At the PBEsol level, Be₂Zn₂STe₃ (#25) shows a unit cell volume (8 atoms) of 181.1 Å³. At the PBEsol level, ScOs2 (Fd-3m) shows a unit cell volume of 391.9 Å³ and a number of formula units Z of 8. At the PET-OMat-S (machine-learned potential) level, In2SbAs (P-4m2) shows a cell volume of 132.1 Å³, a number of formula units Z of 1 and a volume per atom of 33.03 Å³. At the PET-OMAD-S (machine-learned potential) level, CdZnS₂ (#156) shows a conventional cell volume of 87.59 Å³, a number of formula units Z of 1 and a volume per atom of 21.90 Å³.